Crystal & Space group & Theory & Result \\
\hline
SnSi3Ge4 & Fmm2 & r²SCAN & unit cell volume 737.1 Å³; number of atoms in the cell 32 \\
HfScAuGa & F-43m & DFT-LDA & unit cell volume (Z = 4) 290.0 Å³ \\
Ag2 Ga1 Tb1 & No. 225 & GGA-PBEsol & unit cell volume 306.2 Å³; number of formula units Z 4; volume per atom 19.14 Å³ \\
HfSi$_3$C$_4$ & R3m & GFN1-xTB (tight binding) & unit cell volume (hexagonal axes) 300.2 Å³; number of atoms in the cell 24; volume per atom 12.51 Å³ \\
Ca$_8$AuB$_5$N$_{10}$ & P4/mmm & r²SCAN & unit cell volume (Z = 1) 361.2 Å³ \\
YCu & Pm-3m & PET-OMat-S (machine-learned potential) & unit cell volume 41.82 Å³; number of atoms in the cell 2; volume per atom 20.91 Å³ \\
Na6AsPSe8 & P-4 & GGA-PBE & unit cell volume 407.4 Å³; number of atoms in the cell 16 \\
Al5As2Sb3 & R3m & PET-OMat-S (machine-learned potential) & unit cell volume (hexagonal axes, 30 atoms) 824.7 Å³ \\
Ca$_2$GaSbO$_6$ & P2$_1$/c & r²SCAN & unit cell volume 228.8 Å³; number of atoms in the cell 20 \\
Mn$_3$FeRu$_2$Ni$_3$Ga$_3$ & Imm2 & PET-OMat-S (machine-learned potential) & unit cell volume 302.9 Å³; number of formula units Z 2 \\
RuPd$_2$NiGe$_2$ & P-4m2 & HISS & unit cell volume 84.70 Å³; number of formula units Z 1 \\
Si$_3$As$_4$ & P-43m & r²SCAN & unit cell volume (Z = 1) 151.2 Å³ \\